compound  symmetry  functional  remark  result
CsNa2Cd2F7  I4/mmm  r²SCAN  -  5p orbital population per Cs atom (occupied states) 6.0; barycentre of the filled part of the Cs 5p band referenced to the valence band edge E_v -5.30 eV; 4d orbital population per Cd atom (occupied states) 9.9; barycentre of the filled part of the Cd 4d band referenced to the valence band edge E_v -5.22 eV; 2p orbital population per F atom (occupied states) 5.8; barycentre of the filled part of the F 2p band referenced to the valence band edge E_v -1.81 eV
BaAg2VSe3S  P1  r²SCAN+rVV10  -  d(log moment)/d(log volume) -0.19; bulk modulus (K) 40.1 GPa
CaIr5P2  Immm  r²SCAN  -  calcium electric field gradient (V_zz) 2.29 ×10²¹ V/m²; electric field gradient asymmetry η at the calcium nucleus 0.30; absolute value of the nuclear quadrupole coupling constant of calcium 2.26 MHz; maximum calcium nuclear quadrupole resonance (NQR) frequency 0.480 MHz; phosphorus electric field gradient (V_zz) 6.51 ×10²¹ V/m²; electric field gradient asymmetry η at the phosphorus nucleus 0.26
Cr3Ir5  Cmmm  r²SCAN  -  magnetic moment per atom 0.08 Bohr magnetons per atom
Sr2NiCu3As4  P-4m2  r²SCAN  -  real permittivity ε′ at 633 nm -1.6; imaginary part of the dielectric function at 633 nm 4.9
CaRhPt2B  P4/mmm  r²SCAN  -  average Bader volume of Ca 11.4 Å3; average Bader volume of Rh 17.7 Å3; average Bader volume of Pt 20.2 Å3; average Bader volume of B 6.0 Å3
Ca4AsNSe  I4mm  HSE06+SOC  -  intrinsic conductivity per unit relaxation time (σ/τ) at T = 900 K 8e-05 ×10¹⁸ per Ω m s
CaCo3B  Pm-3m  PBEsol  -  ΔH_f 0.02 eV atom⁻¹
K8O3I2  C2/m  r²SCAN+rVV10  -  calculated E_g^dir (with SOC) 1.35 eV
glassy As35Ge15Se50  -  r²SCAN+rVV10  a learned potential made the glass; this method failed its lab check; its conductivities tend to be low  vibrational thermal conductivity at 100 K in the Allen–Feldman model 0.137 W/(m·K); vibrational thermal conductivity at 150 K in the Allen–Feldman model 0.146 W/(m·K); vibrational thermal conductivity at 200 K in the Allen–Feldman model 0.150 W/(m·K); vibrational thermal conductivity at 250 K in the Allen–Feldman model 0.152 W/(m·K); vibrational thermal conductivity at 400 K in the Allen–Feldman model 0.154 W/(m·K); vibrational thermal conductivity at 500 K in the Allen–Feldman model 0.155 W/(m·K)
Mg3Ir2CuIn3  P-62m  r²SCAN  -  density of states at the Fermi level 0.37 per eV per atom
CsRbKH3  P21/m  r²SCAN+rVV10  -  E above hull 21 meV/atom; cohesive energy 1.86 eV atom⁻¹; ρ 2.71 g/cc
TiTaN  P4/mmm  PBEsol+SOC  -  electronic density of states near the Fermi level (within about 0.2 eV) 0.359 states/eV per atom; average Fermi velocity 3.554 10⁵ m/s
Li4Fe3Sb(PO4)4  P1  r²SCAN+U  -  3d orbital population per Fe atom (occupied states) 6.2; barycentre of the filled part of the Fe 3d band referenced to the valence band edge E_v -3.49 eV; 5s orbital population per Sb atom (occupied states) 1.8; barycentre of the filled part of the Sb 5s band referenced to the valence band edge E_v -7.57 eV; 5p orbital population per Sb atom (occupied states) 1.9; barycentre of the filled part of the Sb 5p band referenced to the valence band edge E_v -3.53 eV
MgAm2VO6  C2/m  r²SCAN+U  -  calculated minimum direct energy gap 0.35 eV; calculated E_gap with SO coupling 0.00 eV
CaMgSn5  Cmmm  r²SCAN  -  volume-normalised absorption cross-section of a small spherical particle in water over 400–700 nm 9.1 μm²/μm³; volume-normalised absorption cross-section of a small spherical particle in water over 700–1350 nm 2.7 μm²/μm³